Nb₂CP MAX phase / r2SCAN / magnetic moment per formula unit: 0.00 μB
Zr₂VNi₄Si₄ in #44 / PBEsol (remark: another spin order may be lower) / magnetic moment per formula unit: 0.78 μB
CaCu5-type LaCo5 in P6/mmm / LDA / magnetic moment per formula unit: 6.52 μB
MnGeO4 in Cmmm / r2SCAN+rVV10 / magnetic moment per formula unit: 0.00 μB
Fe₃PtNi in #99 / PBE (remark: another spin order may be lower) / magnetic moment per formula unit: 8.96 μB
La7Y24VO48 in R-3 / HSE06 (remark: the magnetic order is undecided) / magnetic moment per formula unit: 2.00 μB
ScPd2Al3 in P6/mmm / r2SCAN / magnetic moment per formula unit: 0.00 μB
L10 CuAu in P4/mmm / r2SCAN / magnetic moment per formula unit: 0.00 μB
CuSO₄ in #62 / r2SCAN / magnetic moment per formula unit: 0.00 μB
α-MnS / optB88-vdW (remark: in its own antiferromagnetic order) / magnetic moment per formula unit: 0.00 μB
Sm₆Ni₁₆Si₇ in #225 / r2SCAN (remark: 4f moments left out; the magnetic order is undecided) / magnetic moment per formula unit: 3.22 μB
Zr₃Ru₄In in #166 / r2SCAN / magnetic moment per formula unit: 0.00 μB
Rb₂KInF₆ in #9 / r2SCAN / magnetic moment per formula unit: 0.00 μB
TiBe₂Ge in #139 / r2SCAN / magnetic moment per formula unit: 0.00 μB
NaLi₂AlF₆ in #33 / r2SCAN / magnetic moment per formula unit: 0.00 μB
Tl₃TaTe₄ in #217 / r2SCAN+rVV10 / magnetic moment per formula unit: 0.00 μB